First-principles data

r2SCAN+rVV10 gives Cc Cu2SiSe3(010) on Fm-3m AgCl(110) a work of separation of 0.82 J/m², a shortest distance across of 2.18 Å and an interface dipole of 0.30 eV.
HSE06 hybrid DFT gives Ca₂Pt₃O₈ (C2/m) a computed band gap of 3.16 eV.
r2SCAN meta-GGA predicts that alpha-CaAlF5 (C2/c) (at 300 K) has a lattice thermal conductivity (a) of 5.3 W/(m K), a lattice thermal conductivity (b) of 3.2 W/(m K) and a lattice thermal conductivity (c) of 5.5 W/(m K).
r2SCAN+U+rVV10 predicts that C₅H₁₂MnN₂O₉ (P1̄) has a mean Bader charge (N) of -0.79 e, a mean Bader charge (H) of 0.59 e, a mean Bader charge (Mn) of 1.61 e, a mean Bader charge (C) of 0.88 e and a mean Bader charge (O) of -1.28 e.